| Crystal | Space group | Theory | Result |
|---|---|---|---|
| Sc₂MgRh₄Ga | R3̄m, rhombohedral | r2SCAN | Mg quadrupolar coupling magnitude 0.650 MHz; max. NQR freq. (Mg) 0.195 MHz; electric field gradient Vzz at Ga -0.94 ×10²¹ V/m²; EFG asymmetry parameter η at the Ga site 0.00; Ga quadrupolar coupling magnitude 3.88 MHz; max. NQR freq. (Ga) 1.94 MHz |
| Mg(O₂)F₂ | C2/m, monoclinic | r²SCAN+rVV10 | O quadrupolar coupling magnitude 8.85 MHz; max. NQR freq. (O) 2.66 MHz; electric field gradient Vzz at F -3.18 ×10²¹ V/m²; EFG asymmetry parameter η at the F site 0.06 |
| HfRhGa | P6̄2m, hexagonal | r2SCAN | Ga quadrupolar coupling magnitude 23.1 MHz; max. NQR freq. (Ga) 11.6 MHz |
| AcWO₄Br | C2/m, monoclinic | r2SCAN | Br quadrupolar coupling magnitude 45.3 MHz; max. NQR freq. (Br) 22.6 MHz |
| Ba₃CaTiWO₉ | P6₃mc, hexagonal | r2SCAN | Ti quadrupolar coupling magnitude 20.3 MHz; max. NQR freq. (Ti) 4.35 MHz; electric field gradient Vzz at W 2.11 ×10²¹ V/m²; EFG asymmetry parameter η at the W site 0.00 |
| SrTmCuSe3 | Cmcm | r2SCAN | Cu quadrupolar coupling magnitude 5.61 MHz; max. NQR freq. (Cu) 3.00 MHz |
| V2Co9Al | P4/mmm | r2SCAN | Al quadrupolar coupling magnitude 0.587 MHz; max. NQR freq. (Al) 0.176 MHz |
| CuNiIO6 | P42nm | r2SCAN | Ni quadrupolar coupling magnitude 2.44 MHz; max. NQR freq. (Ni) 1.25 MHz; electric field gradient Vzz at I -2.73 ×10²¹ V/m²; EFG asymmetry parameter η at the I site 0.13; I quadrupolar coupling magnitude 45.4 MHz; max. NQR freq. (I) 13.6 MHz |
| C₈H₁₆Br₂CuN₈O₂ | P2₁/c, monoclinic | r²SCAN+rVV10 | O quadrupolar coupling magnitude 11.8 MHz; max. NQR freq. (O) 3.19 MHz; electric field gradient Vzz at Br 28.5 ×10²¹ V/m²; EFG asymmetry parameter η at the Br site 0.23; Br quadrupolar coupling magnitude 213 MHz; max. NQR freq. (Br) 107 MHz |
| CsRbAl₂F₈ | R3̄, rhombohedral | r2SCAN | Rb quadrupolar coupling magnitude 1.32 MHz; max. NQR freq. (Rb) 0.662 MHz; electric field gradient Vzz at Al 0.23 ×10²¹ V/m²; EFG asymmetry parameter η at the Al site 0.00; Al quadrupolar coupling magnitude 0.831 MHz; max. NQR freq. (Al) 0.249 MHz |
| RbZnScF₆ | Imma, orthorhombic | r2SCAN | Zn quadrupolar coupling magnitude 12.9 MHz; max. NQR freq. (Zn) 3.83 MHz; electric field gradient Vzz at Sc 2.39 ×10²¹ V/m²; EFG asymmetry parameter η at the Sc site 0.89; Sc quadrupolar coupling magnitude 12.7 MHz; max. NQR freq. (Sc) 2.49 MHz |
| Y4Ru2CuZn | R-3m | r2SCAN | Zn quadrupolar coupling magnitude 0.604 MHz; max. NQR freq. (Zn) 0.181 MHz |
| CuZnSe₂ | Pmn2₁, orthorhombic | r2SCAN | Zn quadrupolar coupling magnitude 0.926 MHz; max. NQR freq. (Zn) 0.271 MHz |
| C₁₉H₁₅NO₂S | P1̄, triclinic | r²SCAN+rVV10 | S quadrupolar coupling magnitude 9.55 MHz; max. NQR freq. (S) 4.79 MHz |
| KGa₂VO₆ | C2/c, monoclinic | r2SCAN | Ga quadrupolar coupling magnitude 13.7 MHz; max. NQR freq. (Ga) 7.60 MHz; electric field gradient Vzz at V -2.07 ×10²¹ V/m²; EFG asymmetry parameter η at the V site 0.75; V quadrupolar coupling magnitude 2.60 MHz; max. NQR freq. (V) 0.523 MHz |
| RbSCN (rubidium thiocyanate) | Pnma, orthorhombic | r²SCAN+rVV10 | S quadrupolar coupling magnitude 36.8 MHz; max. NQR freq. (S) 18.4 MHz |
| Ca2Rh3Ir2B4 | Fmmm | r2SCAN | B quadrupolar coupling magnitude 0.697 MHz; max. NQR freq. (B) 0.357 MHz |
| MnNiAu | Cmcm, orthorhombic | r2SCAN | Ni quadrupolar coupling magnitude 5.61 MHz; max. NQR freq. (Ni) 2.81 MHz |
| SrZnCo(PO4)2 | P-1 | r²SCAN+U | Zn quadrupolar coupling magnitude 17.6 MHz; max. NQR freq. (Zn) 5.14 MHz; electric field gradient Vzz at Co 8.17 ×10²¹ V/m²; EFG asymmetry parameter η at the Co site 0.95; Co quadrupolar coupling magnitude 83.0 MHz; max. NQR freq. (Co) 16.1 MHz |
| CsHBr₂ | I4/mcm, tetragonal | r²SCAN+rVV10 | H quadrupolar coupling magnitude 0.034 MHz; max. NQR freq. (H) 0.026 MHz; electric field gradient Vzz at Br 27.3 ×10²¹ V/m²; EFG asymmetry parameter η at the Br site 0.03; Br quadrupolar coupling magnitude 204 MHz; max. NQR freq. (Br) 102 MHz |
| CsCaInCl₆ | P312, trigonal | r²SCAN+rVV10 | Ca quadrupolar coupling magnitude 0.735 MHz; max. NQR freq. (Ca) 0.157 MHz; electric field gradient Vzz at In -0.59 ×10²¹ V/m²; EFG asymmetry parameter η at the In site 0.00; In quadrupolar coupling magnitude 11.1 MHz; max. NQR freq. (In) 1.84 MHz |
| Co₄GaGe₃ | R3, rhombohedral | r2SCAN | Ge quadrupolar coupling magnitude 36.3 MHz; max. NQR freq. (Ge) 6.04 MHz |
| C₁₂H₁₆Br₂N₂Na₂O₇S₂ | C2, monoclinic | r²SCAN+rVV10 | N quadrupolar coupling magnitude 5.95 MHz; max. NQR freq. (N) 5.88 MHz; electric field gradient Vzz at S 1.34 ×10²¹ V/m²; EFG asymmetry parameter η at the S site 0.40; S quadrupolar coupling magnitude 2.25 MHz; max. NQR freq. (S) 1.15 MHz |
| Rb2U3NbO12 | C2/m | r²SCAN+U | Nb quadrupolar coupling magnitude 20.0 MHz; max. NQR freq. (Nb) 3.33 MHz |
| RbLaHgSe₃ | Cmcm, orthorhombic | r²SCAN+rVV10 | La quadrupolar coupling magnitude 23.6 MHz; max. NQR freq. (La) 4.91 MHz |
| Sr₄Pd₄Al | P4₂/n, tetragonal | r2SCAN | Pd quadrupolar coupling magnitude 107 MHz; max. NQR freq. (Pd) 29.9 MHz; electric field gradient Vzz at Al 2.52 ×10²¹ V/m²; EFG asymmetry parameter η at the Al site 0.00; Al quadrupolar coupling magnitude 8.92 MHz; max. NQR freq. (Al) 2.68 MHz |
| tetragonal perovskite strontium chromite | - | r²SCAN+U | Cr quadrupolar coupling magnitude 11.8 MHz; max. NQR freq. (Cr) 5.88 MHz |
| Rb₂Cr₂O₇ (rubidium bichromate) | C2/c, monoclinic | r2SCAN | Cr quadrupolar coupling magnitude 11.6 MHz; max. NQR freq. (Cr) 5.88 MHz |
| Cs₂O₂ (caesium peroxide) | Immm, orthorhombic | r²SCAN+rVV10 | O quadrupolar coupling magnitude 18.0 MHz; max. NQR freq. (O) 5.40 MHz |
| CrMn₂Ni | P4/mmm, tetragonal | r2SCAN | Mn quadrupolar coupling magnitude 5.06 MHz; max. NQR freq. (Mn) 1.52 MHz; electric field gradient Vzz at Ni 2.13 ×10²¹ V/m²; EFG asymmetry parameter η at the Ni site 0.00; Ni quadrupolar coupling magnitude 8.34 MHz; max. NQR freq. (Ni) 4.17 MHz |
| Sr₂TiMoO₆ | P2₁/c, monoclinic | r²SCAN+U | Ti quadrupolar coupling magnitude 18.8 MHz; max. NQR freq. (Ti) 3.99 MHz; electric field gradient Vzz at Mo -10.3 ×10²¹ V/m²; EFG asymmetry parameter η at the Mo site 0.08; Mo quadrupolar coupling magnitude 5.47 MHz; max. NQR freq. (Mo) 1.64 MHz |
| NbVW₆ | P4/mmm, tetragonal | r2SCAN | V quadrupolar coupling magnitude 0.489 MHz; max. NQR freq. (V) 0.105 MHz |